DFT results

Formula	Space group	System	Method	Remark	Result
potassium sodium aluminum oxide K2NaAlO3	Cmme	-	DFT-r2SCAN	-	E_above_hull 0.0 meV atom⁻¹; cohesive energy (E_coh) 4.34 eV/atom; calculated density 2.75 g/cm³
TiTa2Se6	C2/m	-	DFT-HSE06	-	calculated energy band gap 0.00 eV
Y on ZnTe(001)	-	-	r2SCAN with HSE06 band edges	this method failed a lab check: a barrier's change between two contacts on one III–V crystal; this method failed a lab check: a barrier's change between two nitrides or other such compounds on Si or Ge	n-SBH 0.71 eV; p-SBH 1.25 eV
La-Cu-In compound La2Cu2In	P4/mbm	-	DFT-r2SCAN	-	magnetic moment per atom 0.00 μB/atom
Ba2ZnP2	Ibam	at 300 K	r2SCAN+rVV10	-	lattice thermal conductivity along the a axis within a single 100 nm grain 1.5 W/(m·K); lattice thermal conductivity κL of an individual 100 nm crystallite along the b axis 1.1 W/(m·K); lattice thermal conductivity along the c axis within a single 100 nm grain 1.9 W/(m·K)
La3Ni2P2N3	I4/mmm	-	DFT-r2SCAN	-	atomic volume 15.5 Å^3/atom
Co2Mn0.5Ta0.5Al	Fm-3m	random-alloy phase	DFT-r2SCAN	-	E_form -0.44 eV/atom
Ti-Pt-Cu compound TiPtCu2	P21/m	-	DFT-r2SCAN	-	abs. cross section per particle volume (small sphere in water, 400–700 nm) 12 μm²/μm³; abs. cross section per particle volume (small sphere in water, 700–1350 nm) 4.4 μm²/μm³